Simulation summary

When 6H-perovskite Ba3CoIr2O9 is calculated with PBE+U, the cell volume (Z = 2) is 413.4 Å³.
We ran PET-OMat-S (machine-learned potential) on monoclinic GaInSeTe (Cm) and found that its cell volume is 643.6 Å³ and its number of formula units Z is 6.